DFT results

r2SCAN predicts that Zr4PtCu (P4/mmm) has a 4d orbital population per Zr atom (occupied states) of 3.1, an occupied Zr 4d band center relative to the Fermi level of -1.76 eV, a 5d orbital population per Pt atom (occupied states) of 8.9, an occupied Pt 5d band center relative to the Fermi level of -4.07 eV, a 3d orbital population per Cu atom (occupied states) of 9.7 and an occupied Cu 3d band center relative to the Fermi level of -3.29 eV.

r2SCAN+rVV10 predicts that ordered MoTe1.5Se0.5 (No. 187) has a 4p orbital population per Se atom (occupied states) of 4.2 and an occupied Se 4p band centre relative to the VBM of -3.69 eV.

r2SCAN gives Hf5Co2In4 (No. 55) a 5p orbital population per In atom (occupied states) of 2.4 and an occupied In 5p band center relative to the Fermi level of -3.25 eV.

r2SCAN gives Tl2BaCr2O8 (No. 166) a 3d orbital population per Cr atom (occupied states) of 3.9, an occupied Cr 3d band centre relative to the VBM of -3.87 eV, a 2p orbital population per O atom (occupied states) of 4.7 and an occupied O 2p band centre relative to the VBM of -2.32 eV.

r2SCAN predicts that Pd2Pt5Ga (No. 55) has a 4d orbital population per Pd atom (occupied states) of 9.2, an occupied Pd 4d band center relative to the Fermi level of -2.96 eV, a 5d orbital population per Pt atom (occupied states) of 9.0, an occupied Pt 5d band center relative to the Fermi level of -3.20 eV, a 4s orbital population per Ga atom (occupied states) of 1.2 and an occupied Ga 4s band center relative to the Fermi level of -7.42 eV.

r2SCAN+U gives BaCo2(PO4)2 (No. 147) a 5p orbital population per Ba atom (occupied states) of 6.0, an occupied Ba 5p band centre relative to the VBM of -11.11 eV, a 3d orbital population per Co atom (occupied states) of 7.2, an occupied Co 3d band centre relative to the VBM of -2.27 eV, a 3p orbital population per P atom (occupied states) of 1.0 and an occupied P 3p band centre relative to the VBM of -5.58 eV.

r2SCAN+rVV10 predicts that C28H16Cd2N4O8 (No. 2) has a 2p orbital population per C atom (occupied states) of 2.6, an occupied C 2p band centre relative to the VBM of -5.06 eV, a 2p orbital population per O atom (occupied states) of 4.8 and an occupied O 2p band centre relative to the VBM of -3.37 eV.

r2SCAN+rVV10 predicts that Tl3AsBr6 (No. 14) has a 4p orbital population per Br atom (occupied states) of 5.3 and an occupied Br 4p band centre relative to the VBM of -2.29 eV.